First-principles data

Within r²SCAN+rVV10, Sr2FeMoSe6 [Fm-3m, No. 225] (remark: another spin order may be lower) is found to have a total spin moment per formula unit of 5.77 μB. Within PBE+U, Eu2Zn3Sn [Pmc21] (remark: another spin order may be lower) is found to have a total spin moment per formula unit of 14.36 μB. K3InP2 [Ibam, No. 72] was studied in hybrid DFT (HSE06), where its total spin moment per formula unit equals 0.00 μB. Nb12GaSn3 [Pmmm, No. 47] was studied in DFT (r2SCAN), where its total spin moment per formula unit equals 0.00 μB. dysprosium orthoaluminate perovskite was studied in hybrid DFT (HSE06) (remark: 4f moments left out), where its total spin moment per formula unit equals 0.00 μB. SrCa(O2)2 [C2, No. 5] was studied in DFT (r2SCAN), where its total spin moment per formula unit equals 0.00 μB. Within DFT (r2SCAN), Cu3Mn3S8 [R-3m] is found to have a total spin moment per formula unit of 8.14 μB. Ra2AcNbO6 [R-3] was studied in hybrid DFT (HSE06), where its total spin moment per formula unit equals 0.00 μB. Na4PdPtO4 [Pmmm] was studied in DFT (r2SCAN), where its total spin moment per formula unit equals 0.00 μB. CaPtZn2 [Cmcm, No. 63] was studied in DFT (r2SCAN), where its total spin moment per formula unit equals 0.00 μB. Within DFT (r2SCAN), InNb3O9 [Pmc21, No. 26] is found to have a total spin moment per formula unit of 0.00 μB. cubic GaMo4S8 was studied in PBE+U, where its total spin moment per formula unit equals 5.00 μB. RbNaNb2O6 [Pm, No. 6] was studied in DFT (r2SCAN), where its total spin moment per formula unit equals 0.00 μB. Within DFT (r2SCAN), BaIn3Sn [I4mm, No. 107] is found to have a total spin moment per formula unit of 0.00 μB. Within DFT-PBEsol, Hf6VSiC4 [P-6m2, No. 187] (remark: another spin order may be lower) is found to have a total spin moment per formula unit of 1.09 μB. Ta3As2Te2 [R3m] was studied in DFT (r2SCAN), where its total spin moment per formula unit equals 0.00 μB. Within DFT (r2SCAN), RhCu3H [P3m1] is found to have a total spin moment per formula unit of 0.00 μB. Within DFT (LDA), FeNi3 [Fm-3m] (remark: another spin order may be lower) is found to have a total spin moment per formula unit of 4.32 μB. Within HSE06+D3, Mg2Te3O8 [C2/c, No. 15] is found to have a total spin moment per formula unit of 0.00 μB. Within r²SCAN+rVV10, SrCa2GaN [P4/mmm, No. 123] is found to have a total spin moment per formula unit of 0.00 μB. EuCo2NiSn2 [P-62m, No. 189] was studied in PBE+U (remark: another spin order may be lower), where its total spin moment per formula unit equals 6.49 μB. Sc5SnS4 [R-3m] was studied in DFT-PBE, where its total spin moment per formula unit equals 0.00 μB. WCo7 [Fm-3m, No. 225] was studied in DFT-PBEsol, where its total spin moment per formula unit equals 7.66 μB. Within r²SCAN+U+rVV10, Fe2O(NO3)4 [C2] is found to have a total spin moment per formula unit of 0.00 μB. caesium hexafluorohafnate [P-3m1, No. 164] was studied in DFT-PBEsol, where its total spin moment per formula unit equals 0.00 μB. Within vdW-DF3-opt2, Hf3Te2 [I4/mmm] is found to have a total spin moment per formula unit of 0.00 μB. yttrium orthoniobate [Ima2, No. 46] was studied in r²SCAN+U, where its total spin moment per formula unit equals 0.00 μB. Na2TiS3 [C2/m, No. 12] was studied in rev-vdW-DF2, where its total spin moment per formula unit equals 0.00 μB. Na3GeSe3 [P21/c, No. 14] was studied in r²SCAN+rVV10, where its total spin moment per formula unit equals 0.00 μB. Within DFT-PBE, ScZr2Te6 [P-31m] is found to have a total spin moment per formula unit of 0.00 μB. rock salt uranium monoarsenide was studied in HISS (remark: another spin order may be lower), where its total spin moment per formula unit equals 2.98 μB. Within DFT (r2SCAN), Mg3Pt3Au2Be [P-62m, No. 189] is found to have a total spin moment per formula unit of 0.00 μB.